{"compound": "orthorhombic InSn2SbSe5", "space_group": "Cmc21", "method": "r²SCAN+rVV10", "volume of the conventional unit cell [Å³]": 987.5, "number of atoms in the cell": 36}
{"compound": "tetragonal CrFe2GaC", "space_group": "P4/mmm", "method": "SevenNet-0 (machine-learned potential)", "unit cell volume (5 atoms) [Å³]": 55.33, "volume per atom [Å³]": 11.07}
{"compound": "triclinic Pt2In", "space_group": "P-1", "method": "PBEsol", "cell volume (Z = 2) [Å³]": 98.62}
{"compound": "monoclinic ZnCdO2", "space_group": "Cm", "method": "r²SCAN", "cell volume V [Å³]": 332.1, "number of atoms in the cell": 24}
{"compound": "Li3LaBi2", "space_group": "P-3m1", "method": "SevenNet-l3i5 (machine-learned potential)", "unit cell volume (Z = 1) [Å³]": 148.3}
{"compound": "Li2InGa2As", "space_group": "P3m1", "method": "PBEsol", "unit cell volume [Å³]": 114.7, "number of atoms in the cell": 6, "volume per atom [Å³]": 19.11}
{"compound": "TiTaAl6", "space_group": "Cmmm", "method": "EAM (force field)", "conventional cell volume (Z = 2) [Å³]": 268.4}
{"compound": "tetragonal SrAu2Si2", "space_group": "I4/mmm", "method": "r²SCAN", "cell volume V [Å³]": 198.5, "number of atoms in the cell": 10}
{"compound": "monoclinic Na2RuRh3B4", "space_group": "C2", "method": "r²SCAN", "unit cell volume (20 atoms) [Å³]": 281.0}
{"compound": "orthorhombic IrWTe4", "space_group": "Pmn21", "method": "r²SCAN+rVV10", "volume of the unit cell (24 atoms) [Å³]": 630.5}
{"compound": "monoclinic Ir2WTiO8", "space_group": "Pm", "method": "PW91", "volume of the conventional unit cell (12 atoms) [Å³]": 132.6}
{"compound": "monoclinic In2Ga2Se3Te", "space_group": "Cm", "method": "r²SCAN+D3(BJ)", "unit cell volume [Å³]": 455.7, "number of formula units Z": 2}